Calculated properties

monoclinic DyFeGe2 in P2_1/m, no. 11 / r2SCAN meta-GGA / M_tot (excl. 4f): 0.00 μB per formula unit
perovskite NdTiO3 / r2SCAN+U / M_tot (excl. 4f): 1 μB per formula unit / magnetization excluding 4f moments: 0.19 T
orthorhombic SmFeB4 in Pbam, no. 55 / r2SCAN meta-GGA / M_tot (excl. 4f): 1.56 μB per formula unit / magnetization excluding 4f moments: 0.30 T / percentage spin polarisation at EF without 4f moments: 29
hexagonal Tb2Co7B3 in P6/mmm, no. 191 / r2SCAN meta-GGA / M_tot (excl. 4f): 5.63 μB per formula unit / magnetization excluding 4f moments: 0.47 T